ZrCuSiAs-type LaZnAsO, As on the O site, in the growth that favours it most by r²SCAN with HSE06 band edges (remark: further charges may be stable) → formation energy with the Fermi level at midgap 4.16 eV
Ca5MgTe6 (space group C2/m), Mg on the Ca site, site 4h at 0 0.17 0.5, in the growth that favours it most by r²SCAN+rVV10 with HSE06 band edges → formation energy with the Fermi level at midgap 0.15 eV
TiSnO4 (space group I4_1md), Sn-site vacancy, in the growth that favours it most by r²SCAN with HSE06 band edges (remark: further charges may be stable) → formation energy with the Fermi level at midgap 4.52 eV
Rh2O3 (space group Pbcn), C substituting for O, site 4c at 0 0.55 0.25, in the growth that favours it most by r²SCAN with HSE06 band edges (remark: further charges may be stable) → formation energy with the Fermi level at midgap 3.17 eV
BaCu6Ge2S8 (space group Pbcm), vanadium substituting for Cu, site 8e at 0.05 0.0 0.63, in the growth that favours it most by r²SCAN with HSE06 band edges (remark: further charges may be stable) → formation energy with the Fermi level at midgap 2.27 eV
LaCuOS (space group P4/nmm), S on the O site, in the growth that favours it most by r²SCAN with HSE06 band edges → formation energy with the Fermi level at midgap 2.53 eV
ScI3 (space group R-3), interstitial Cu, in the growth that favours it most by r²SCAN+rVV10 with HSE06 band edges (remark: further charges may be stable) → formation energy with the Fermi level at midgap 0.95 eV
IrS2 (space group Pnma), Se on S's site, site 4c at 0.49 0.25 0.72, in the growth that favours it most by r²SCAN with HSE06 band edges → formation energy with the Fermi level at midgap -0.04 eV